In5GaS8 [I-4], at 8 GPa / r2SCAN+SOC / D(E) averaged from about 0.4 eV below to about 0.4 eV above EF 0.170 states/eV per atom
La2Zn3Ga4Sn [#21], Lu_La center, 1 in 6 / HSE06 / D(E) averaged from about 0.4 eV below to about 0.4 eV above EF 0.240 states/eV per atom
Nb3Mo2 [#69] / HSEsol / D(E) averaged from about 0.4 eV below to about 0.4 eV above EF 0.679 states/eV per atom
ScAu [#129] / PBEsol / D(E) averaged from about 0.4 eV below to about 0.4 eV above EF 0.945 states/eV per atom / highest Γ-point phonon frequency of the simulation cell 219.1 cm⁻¹
LaMnRhGe2 [I-4m2], Co substituting for Rh, 1 in 6 / PBEsol (remark: doubtful) / D(E) averaged from about 0.4 eV below to about 0.4 eV above EF 0.687 states/eV per atom / spin polarization near the Fermi level 0.48 % / total magnetic moment per cell 0.356 Bohr magnetons / largest atomic spin magnetic moment 2.654 Bohr magnetons
Sc4CuAuZnAl [#166], 2 + 2 superlattice / PBEsol / D(E) averaged from about 0.4 eV below to about 0.4 eV above EF 0.872 states/eV per atom
Mn2Fe5Co [P3m1], Zn substituting for Mn (next to 6 Fe and 6 Mn), 25% Zn / HLE17 / D(E) averaged from about 0.4 eV below to about 0.4 eV above EF 0.867 states/eV per atom / spin polarization near the Fermi level -71.99 % / total magnetic moment per cell 42.32 Bohr magnetons / largest atomic spin magnetic moment 3.794 Bohr magnetons
Fe2RuNi2Cu [#5], spins parallel / LDA (VWN) / D(E) averaged from about 0.4 eV below to about 0.4 eV above EF 1.140 states/eV per atom / spin polarization near the Fermi level -2.58 % / largest atomic spin magnetic moment 2.232 Bohr magnetons
ZnYAl4 [#164], on the lattice of MgYAl4 / PBEsol / D(E) averaged from about 0.4 eV below to about 0.4 eV above EF 0.474 states/eV per atom
Ba3NbSn2O9 [#164] / PBEsol / D(E) averaged from about 0.4 eV below to about 0.4 eV above EF 0.204 states/eV per atom
Y5Si3 [#193] / r2SCAN+rVV10+SOC / D(E) averaged from about 0.4 eV below to about 0.4 eV above EF 0.556 states/eV per atom
ScHfAg [#11] / HSEsol / D(E) averaged from about 0.4 eV below to about 0.4 eV above EF 0.612 states/eV per atom
Mg5Hf3 [#123] / vdW-DF2 (remark: doubtful: it relaxed to a cell whose proportions differ from the given one's by over 8%) / D(E) averaged from about 0.4 eV below to about 0.4 eV above EF 0.693 states/eV per atom
LaIr2B2N [#139], Pb_Ir center, 1 in 10 / HSE06 / D(E) averaged from about 0.4 eV below to about 0.4 eV above EF 0.232 states/eV per atom
BaSr7Pd2Au6 [#42] / PBEsol / D(E) averaged from about 0.4 eV below to about 0.4 eV above EF 0.526 states/eV per atom / mixing energy relative to Sr4PdAu3 and Ba4PdAu3 in the Pmm2 structure 1.911 meV per atom
La6Ni6Au6Sn11Sb [#35] / PBEsol / D(E) averaged from about 0.4 eV below to about 0.4 eV above EF 0.411 states/eV per atom